DFT results

We ran DFT-r2SCAN on Be4Cl3F5 (P1) and found that its density is 2.03 g/cm³, its energy above competing phases is 31 meV/atom and its cohesive energy is 4.71 eV/atom.